Simulation summary

FeRhCu intermetallic (P4/nmm, No. 129) by DFT-r2SCAN -> interband ε<sub>2</sub> averaged over 800–2500 nm 34
Cr<sub>8</sub>FeCo<sub>2</sub>CuS<sub>16</sub> (R3m, No. 160) by DFT-r2SCAN -> distance to the convex hull 4 meV atom⁻¹, atomization energy per atom 4.26 eV atom⁻¹, mass density 3.98 g/cm3
Heusler SnTaCo<sub>2</sub> by DFT-r2SCAN -> magnetic moment per atom 0.7 Bohr magnetons per atom
MnPt<sub>5</sub>Sb (manganese platinum antimonide) (P4/mmm, No. 123) by r2SCAN + spin-orbit coupling -> spin-only magnetisation 0.46 T
amorphous Si90Ti10 oxide by DFT-r2SCAN (remark: a learned potential made the glass) -> formation energy -2.937 eV atom⁻¹
HfTiCu (Cmmm) by DFT-r2SCAN -> Θ<sub>D</sub> (elastic) 321.2 K
AgSe<sub>3</sub>I (Pmna, No. 53), evaluated at temperature T = 300 K by r2SCAN+rVV10 -> median MFP of heat-carrying phonons 21 nm, median v<sub>g</sub> of heat-carrying phonons 1.1 km/s, τ<sub>median</sub> of heat-conducting phonons 17 ps
Ba<sub>2</sub>TlVO<sub>6</sub> (barium thallium vanadium oxide) (R-3, No. 148) by DFT-HSE06 (remark: doubtful; without LO-TO splitting) -> highest phonon wavenumber at q = 0 (without LO–TO splitting) 774 cm^-1
Na<sub>5</sub>TeO<sub>6</sub> (C2/m, No. 12) by DFT-HSE06 -> largest absolute integrated magnetization in any O atomic sphere 0.28 μB
MnFe<sub>3</sub>Ga<sub>4</sub> intermetallic (R3, No. 146) by DFT-PBEsol -> calculated electronic band gap 0.0 eV
WNi<sub>8</sub>Pt<sub>3</sub> intermetallic (Pm, No. 6) by DFT-r2SCAN -> average Bader volume of W 13.1 Å3, average Bader volume of Ni 10.8 Å3, average Bader volume of Pt 16.3 Å3
SiGe covered by Hf<sub>0.7</sub>Mg<sub>0.3</sub>O<sub>1.24</sub>N<sub>0.31</sub> by dielectric-dependent PBE0 (remark: a learned potential made the glass; this method failed its lab check) -> calculated band-gap energy of the gate insulator 4.770 eV